DFT results

PtZn7Ni [Fmm2]
functional: WC
volume of the conventional unit cell: 472.4 Å³
number of atoms in the cell: 36

SnSi3 [P3m1]
functional: DFT-r2SCAN
unit cell volume: 187.8 Å³
number of formula units Z: 2